Fm-3m Ag(111) deposited on Fm-3m Rb2Te(111) / r2SCAN+rVV10 / minimum interfacial distance: 2.96 Å / interface dipole potential: 2.99 eV
Pm-3m SrHg(110) deposited on Pmmn CrSBr(001) / r2SCAN+rVV10 / minimum interfacial distance: 3.02 Å / interface dipole potential: -2.50 eV